First-principles data

At the r2SCAN+U level, monoclinic Li13Co6RuO20 (#8) (remark: the magnetic order is undecided) shows a magnetic moment per formula unit of 0.00 μB. According to r2SCAN+rVV10, monoclinic VS2Br2 (#12) has a magnetic moment of 0.00 μB per formula unit. According to DFT-r2SCAN, monoclinic MnSbSe2Cl (#12) has a total spin moment of 0.00 μB per formula unit. At the DFT-r2SCAN level, hexagonal Au3PbBi2 (#187) shows a total spin moment per formula unit of 0.00 μB. At the r2SCAN+rVV10 level, orthorhombic TlTa2S4 (#44) shows a magnetic moment of 0.00 μB/formula unit. According to DFT-r2SCAN, NaMg15Hf15CrB64 (P6/mmm) (remark: the magnetic order is undecided) has a magnetic moment per formula unit of 1.45 μB. At the rVV10 level, rhombohedral NpO2F2 (neptunyl fluoride) (#166) (remark: other calculations of this phase find no net moment) shows a magnetic moment of 1.0 μB per formula unit. According to DFT-PBE, tetragonal Fe2Co3Pd3 (#115) (remark: another spin order may be lower) has a total magnetic moment of 12.16 μB/formula unit. According to WC, cubic MoAs2 (molybdenum diarsenide) (#205) (remark: doubtful: the run may have ended in a false, metastable or unconverged electronic or spin state) has a total magnetic moment of 0.00 μB per formula unit. According to r2SCAN+rVV10, tetragonal BaIr2Ge2 (#139) has a net magnetic moment of 0.00 μB per formula unit. According to r2SCAN+rVV10, CuAu-ordered CuInS2 (P-4m2) has a net moment of 0.00 μB/formula unit. At the DFT-r2SCAN level, Ba2YAs3 (C2/m) shows a magnetic moment per formula unit of 0.00 μB. At the DFT-PBE level, rhombohedral Dy2GeTe (#166) (remark: 4f moments left out) shows a net moment per formula unit of 0.00 μB. At the DFT-HSE06 level, GdCoBC (Cc) (remark: another spin order may be lower) shows a net magnetisation per formula unit of 8.17 μ_B. At the r2SCAN+U level, triclinic Cr5O8 (#2) shows a total magnetic moment of 0.00 μB/formula unit. According to r2SCAN+D4, trigonal Bi3Mo4Sb3Te8 (#143) has a magnetic moment per formula unit of 0.00 μB. At the DFT-r2SCAN level, tetragonal W2OsB2 (#127) shows a total spin moment of 0.00 μB per formula unit. According to rev-vdW-DF2, orthorhombic LiBrO4 (#63) has a net magnetic moment of 0.00 μB/formula unit. At the DFT-r2SCAN level, orthorhombic GaTaO4 (gallium tantalate) (#30) shows a magnetic moment of 0.00 μB per formula unit. At the DFT-PBEsol level, orthorhombic NbO2 (niobium dioxide) (#60) shows a total magnetic moment per formula unit of 0.00 μB. According to DFT-HSE06, orthorhombic Ba2TiPoO6 (#59) has a total magnetic moment of 0.00 μB/formula unit. According to r2SCAN+rVV10, tetragonal Sr2LaInN (#123) has a total spin moment of 0.00 μB/formula unit. At the DFT-r2SCAN level, orthorhombic Co4GeB (#62) (remark: the magnetic order is undecided) shows a net magnetic moment of 0.00 μB/formula unit. At the DFT-r2SCAN level, monoclinic MnCo4Sn6 (#8) (remark: the magnetic order is undecided) shows a net magnetic moment of 0.00 μB per formula unit.